Calculated properties

formula & space group & method & remark & result \\
\hline
Cr3Fe & Cmcm & DFT-PBEsol & - & unit cell volume (16 atoms) 175.2 Å³ \\
Ti2VO4 & C2/m & r2SCAN+U & - & cell volume 156.5 Å³; number of atoms in the cell 14 \\
SrVAlS$_4$ & #125 & DFT-HSE06 & - & cell volume (Z = 2) 339.4 Å³ \\
Fe$_2$AlSi & #123 & DFT-HSE06 & - & cell volume (Z = 1) 42.44 Å³ \\
Pd$_2$Ni$_2$GeSi & #99 & BEEF-vdW & - & volume of the unit cell 81.53 Å³; number of formula units Z 1 \\
MgIn4Ga4 & I4/mmm & DFT-r2SCAN & - & unit cell volume 393.3 Å³; number of formula units Z 2 \\
SrZnAl & #12 & DFT-r2SCAN & - & volume of the unit cell (12 atoms) 292.8 Å³; volume per atom 24.40 Å³ \\
Ga$_2$PAs & #8 & GFN1-xTB (tight binding) & - & cell volume V 185.2 Å³; number of formula units Z 2 \\
cubic Laves phase ytterbium dialuminide & - & vdW-DF2 & - & cell volume V 504.5 Å³; number of formula units Z 8 \\
Ag$_4$NpO$_5$ & #87 & DFT-r2SCAN & - & conventional cell volume (20 atoms) 289.6 Å³ \\
CsRbSiBrI5 & Imm2 & PET-OMAD-S (machine-learned potential) & - & unit cell volume 687.0 Å³; number of atoms in the cell 18 \\
Pb3ZnSTe3 & R3m & PET-OMat-S (machine-learned potential) & - & unit cell volume (hexagonal axes) 908.7 Å³; number of formula units Z 3 \\
beta-RuP4 & P-1 & DFT-PBE & - & unit cell volume (15 atoms) 236.3 Å³ \\
Na$_2$CuMnBr$_6$ & #1 & r2SCAN+U+rVV10 & - & cell volume (20 atoms) 551.6 Å³ \\
CsNaInBi & #160 & DFT-PBEsol & - & cell volume (hexagonal axes) 486.2 Å³; number of atoms in the cell 12 \\
β-Sn & I41/amd & r2SCAN+rVV10 & - & unit cell volume (4 atoms) 108.4 Å³ \\
MnTi$_4$O$_{10}$ & #88 & r2SCAN+U & - & conventional cell volume (60 atoms) 672.6 Å³; volume per atom 11.21 Å³ \\
Mo$_2$NbRu$_2$Cu & #99 & DFT-r2SCAN & - & unit cell volume 88.10 Å³; number of atoms in the cell 6 \\
Cs$_6$Tl$_2$Pb$_7$ & #1 & DFT-r2SCAN & - & unit-cell volume 777.6 Å³; number of formula units Z 1 \\
YGaAl$_2$O$_6$ & #155 & DFT-PBE & - & conventional cell volume (hexagonal axes) 300.2 Å³; number of formula units Z 3 \\
Sr$_2$Zn$_2$OSe$_2$F$_2$ & #139 & DFT-PBEsol & - & unit cell volume (Z = 2) 305.9 Å³ \\
ordered Sn$_{0.6}$Ge$_{0.4}$ & #74 & DFT-PBEsol & - & cell volume V (20 atoms) 597.8 Å³ \\
MnUO$_4$ (manganese uranate) & #65 & DFT-HSE06 & - & volume of the conventional unit cell 157.0 Å³; number of atoms in the cell 12; volume per atom 13.08 Å³ \\
TlCa$_2$SbTe$_4$ & #160 & DFT-r2SCAN & - & unit-cell volume (hexagonal axes, 24 atoms) 816.0 Å³; volume per atom 34.00 Å³ \\
KNiCrF$_6$ & #216 & DFT-PBE & - & volume of the conventional unit cell 498.2 Å³; number of atoms in the cell 36 \\
Ag1 La3 N3 & P4/mmm, No. 123 & vdW-DF & - & unit-cell volume 137.7 Å³; number of formula units Z 1 \\
B1 lead(II) sulfide & - & DFT (LDA) & - & conventional cell volume (8 atoms) 200.5 Å³; volume per atom 25.06 Å³ \\
SiGe & #186 & DFT-HSE06 & - & unit cell volume 256.4 Å³; number of formula units Z 6; volume per atom 21.36 Å³ \\
Cu$_4$SiCO$_6$ & #5 & DFT-PBE & - & volume of the unit cell 355.4 Å³; number of formula units Z 2 \\
Ta$_2$AlC MAX phase & - & MS-PBEl & - & cell volume V (8 atoms) 114.1 Å³; volume per atom 14.26 Å³ \\
Ta$_4$NbBi & #38 & SevenNet-l3i5 (machine-learned potential) & doubtful: it relaxed to a cell whose proportions differ from the given one's by over 8% & unit-cell volume 230.8 Å³; number of atoms in the cell 12 \\
Cd4Ta3SbO14 & Pmma & DFT-r2SCAN & - & volume of the unit cell 557.9 Å³; number of atoms in the cell 44 \\